DFT results

Formula, Space group, System, Theory, Result
CSi₄, "Imm2, No. 44", -, DFT (PBEsol), average DOS within approximately ±0.2 eV of the Fermi level 0.069 states/eV per atom
ZrMoS₂Te₂, "P6̄m2, No. 187", -, rev-vdW-DF2, average DOS within approximately ±0.2 eV of the Fermi level 0.579 states/eV per atom
AuZn₃, "Pmm2, No. 25", -, HSE06 hybrid DFT, average DOS within approximately ±0.2 eV of the Fermi level 0.188 states/eV per atom; avg. Fermi velocity vF 14.26 10⁵ m/s
CdZr₂Al, "P4/mmm, No. 123", -, LDA (VWN), average DOS within approximately ±0.2 eV of the Fermi level 0.693 states/eV per atom; avg. Fermi velocity vF 3.742 10⁵ m/s
WPt₂, "Cmcm, No. 63", -, r2SCAN meta-GGA, average DOS within approximately ±0.2 eV of the Fermi level 0.407 states/eV per atom; intraband plasma frequency ωp (isotropic average) 3.992 eV; directionally averaged resistivity–mean free path product 16.36 10⁻¹⁶ Ω m²
nickel monosilicide (NiSi), "Pmmn, No. 59", sheared by +2.25% between the [001] and [010] axes, DFT (PBEsol), average DOS within approximately ±0.2 eV of the Fermi level 0.279 states/eV per atom; avg. Fermi velocity vF 5.886 10⁵ m/s; E_strain 2.306 meV/atom; τ 2.923 GPa
AgCu₄Al₃, "P3m1, No. 156", -, r2SCAN meta-GGA, average DOS within approximately ±0.2 eV of the Fermi level 0.287 states/eV per atom
LaCoNiAs₂, "I4̄m2, No. 119", "(100) surface plane, thickness t = 8.1 Å", r2SCAN meta-GGA, average DOS within approximately ±0.2 eV of the Fermi level 0.493 states/eV per atom; spin polarisation near the Fermi level 15.64 %; highest spin moment of any atom 1.260 μ_B
NaFeP, P4/nmm, at 1.5 GPa, r2SCAN meta-GGA, average DOS within approximately ±0.2 eV of the Fermi level 0.367 states/eV per atom
TiGa₂, -, "slab cut parallel to the (001) plane, thickness ≈ 12 Å", SG4, average DOS within approximately ±0.2 eV of the Fermi level 0.419 states/eV per atom
zirconium monophosphide (ZrP), "R3m, No. 160", -, r2SCAN-L, average DOS within approximately ±0.2 eV of the Fermi level 0.248 states/eV per atom; avg. Fermi velocity vF 3.302 10⁵ m/s
W₂RuNi, "P4/mmm, No. 123", -, r2SCAN meta-GGA, average DOS within approximately ±0.2 eV of the Fermi level 0.515 states/eV per atom; avg. Fermi velocity vF 5.161 10⁵ m/s; GH 130.9 GPa; Hill-averaged Young's modulus 343.4 GPa; elastic constant C11 397.4 GPa; elastic constant C12 302.7 GPa